DFT results

With r2SCAN with HSE06 band edges, we obtain for 6H-SiC(0001) contacted by Ca₂In (remark: this method failed its lab check) an Ec − EF at the interface of 0.84 eV and an EF − Ev at the interface of 2.07 eV.
Calculations on a Cm B₄C(010)/C2/c YNbO₄(010) junction with r2SCAN+rVV10 yield a work of separation (WoS) of 1.59 J/m², a minimum interfacial distance of 1.42 Å and an interface dipole Δ of 0.38 eV.
Calculations on h-HoMnO₃ with PBE (remark: in its own antiferromagnetic order; 4f moments left out) yield a total magnetic moment per atom of 0.00 μB/atom.
With r²SCAN, we obtain for Cd3S2Se (space group Immm) (at 0.5 GPa) a lowest zone-centre optic mode frequency (negative when imaginary) of 62.92 cm⁻¹.